DFT results

Task: estimate the DFT (r2SCAN) result for the neutral V_Ga defect in LaPtGa₂ in Cmcm.
Answer: M_tot(with vacancy) − M_tot(pristine) 0.00 μB

Task: estimate the DFT (r2SCAN) result for the neutral V_Er defect in Er₂RhSi₃ in Fddd (remark: 4f moments left out).
Answer: M_tot(with vacancy) − M_tot(pristine) 0.00 μB

Task: estimate the DFT (r2SCAN) result for the neutral V_U defect in UPtGa in P6̄2m.
Answer: M_tot(with vacancy) − M_tot(pristine) 2.63 μB

Task: estimate the r2SCAN+rVV10 result for the neutral V_Ag defect in Ag₂HgSnTeSe₃ in Cm.
Answer: M_tot(with vacancy) − M_tot(pristine) 0.00 μB

Task: estimate the DFT (r2SCAN) result for a neutral O vacancy in Pb4TiIr3O14 in R-3m.
Answer: M_tot(with vacancy) − M_tot(pristine) 0.00 μB

Task: estimate the r2SCAN+rVV10 result for the neutral Vac_O defect in palmierite-type Ba₃V₂O₈.
Answer: M_tot(with vacancy) − M_tot(pristine) 0.00 μB